DFT results

According to r2SCAN, Ba2PdUO6 [C2/m] has a formation energy per atom of -2.78 eV per atom.
According to r2SCAN, La2MnCuAs2O2 [P-4m2] has a μ_0M_s of 0.31 T and a spin polarisation at the Fermi level of 100 %.
According to r2SCAN, a V2B3/c-BN(001) stack has an interfacial energy of 5.28 J/m2.
At the r2SCAN level, CdZn2In2O6 [R3m] (at 10 GPa) shows a min. optical phonon freq. at Γ (imag. as negative) of 30.73 cm^-1.
At the r2SCAN level, Mg3Zn12SiTe16 (114) [I-4m2] shows a surface formation energy of 0.28 J/m2.
At the r2SCAN level, Ti4TaRu (110) [C2/m] (11.6 Å thick) shows a calculated band gap of 0.00 eV.
When B2O3 (amorphous) is measured, the refractive index is 1.485 (at 589 nm). According to r2SCAN+D3(BJ), B2O3-II has a min. optical phonon freq. at Γ (imag. as negative) of 293.8 cm^-1, a mean clamped-ion dielectric constant of 2.895 and a mean long-wavelength refractive index of 1.702.
At the r2SCAN+rVV10 level, Sc3Te2Se2 [C2/m] shows a calculated band gap including spin-orbit coupling of 0.00 eV.
According to PBEsol+DMFT, In4Co4BiSb3 [P-43m] has a largest local d moment surviving at long times in the paramagnet of 0.168 μ_B, a largest equal-time local magnetic moment of any d shell of 1.349 μ_B and a quasi-particle mass in units of the bare band mass of 1.294.
At the r2SCAN level, CaCu5-type ThNi5 shows a DOS at EF of 0.78 per eV per atom.
According to HSE06+BSE, Rb2CdF4 [I4/mmm] ((001) plane strained biaxially by +1.6%, remaining dimensions unchanged) has an EB of the lowest-lying direct exciton of 1.593 eV, a photon energy of the first optically allowed exciton resonance of 5.298 eV and a 589 nm refractive index with excitonic contributions included of 1.550.
At the r2SCAN level, Fe4Pd2Pt3 [C2/m] shows a mass density of 13.4 g cm⁻³.
At the r2SCAN+rVV10 level, C9H9BN6O3 [P63/m] shows an average volume of carbon atoms by Bader partitioning of 9.3 Å³, an average volume of hydrogen atoms by Bader partitioning of 5.0 Å³, an average volume of boron atoms by Bader partitioning of 1.5 Å³, an average volume of oxygen atoms by Bader partitioning of 17.2 Å³ and an average volume of nitrogen atoms by Bader partitioning of 13.0 Å³.
At the Boltzmann equation in the hybrid HSE06 level, CdTi2O5 [Cmcm] shows a HSE06 average phonon linewidth-to-frequency ratio at room temperature of 8.7 %.
According to r2SCAN, Fe4Ir5Ga [P4/mmm] has a total magnetic moment per atom of 0.00 μB per atom.
According to AM05, an In atom occupying a Mg lattice site in MgSn2 [P-62m] (on 1 of 12 sublattice sites) (remark: doubtful: it includes the strain energy of another functional's geometry) has a ΔE_sub of 0.14 eV.
At the r2SCAN+rVV10 with HSE06 band edges level, tetragonal lanthanum copper oxyselenide (101) on monoclinic LSO(11-1) shows a VBM of LaCuOSe relative to Lu2SiO5 of 3.72 eV and a CBM of LaCuOSe relative to Lu2SiO5 of -0.17 eV.
According to HSE06, Sc on Al's site in amorphous Al2O3 (mean over sites) (remark: this method failed its lab check; a learned potential made the glass; often metastable) has an acceptor ionization energy (-/0) of 5.61 eV and a (-/0) charge transition level below the CBM of -0.15 eV.
According to r2SCAN, YCu2Ga2 [I4/mmm] has a mass density of 6.99 g cm⁻³, a decomposition energy (negative if stable) of 10 meV per atom, an E_coh of 4.00 eV per atom and a N(EF) of 0.46 per eV per atom.
At the r2SCAN level, FeGa2S4 [I-42m] (at 600 K) shows a lattice thermal conductivity along the a axis within a single 100 nm grain of 4.7 W/m·K, a lattice thermal conductivity along the b axis within a single 100 nm grain of 4.7 W/m·K and a single-grain lattice thermal conductivity κl (c axis, 100 nm grain) of 3.4 W/m·K.
According to PBEsol, Ti3Ni4Ge4 [Immm] (at 9 GPa) (remark: doubtful: the average over energy may be far from the value at the Fermi level itself, and can even change the other way) has a density of electronic states g(E) within roughly 0.4 eV on either side of the Fermi level of 0.563 states/eV per atom.
According to r2SCAN, Y2MgAu2 [P4/mbm] has an energy width ΔE of the hyperbolic window of 0.00 eV and an average imaginary part of the interband relative permittivity (800–2500 nm) of 35.
As measured, CoFe (Pm-3m) has an ordered moment of 3 μB (B2, for Fe, ordered alloy, approximate value, polarised neutron diffraction). According to LDA, alpha′-CoFe has a density of electronic states g(E) within roughly 0.2 eV on either side of the Fermi level of 0.898 states/eV per atom, an avg. Fermi velocity vF of 3.015 10⁵ m/s, a spin polarization near the Fermi level of -70.68 % and a maximum spin magnetic moment on a single atom of 2.560 μ_B.
According to r2SCAN, Y3MgN [Cmmm] has a DOS at EF of 0.62 per eV per atom.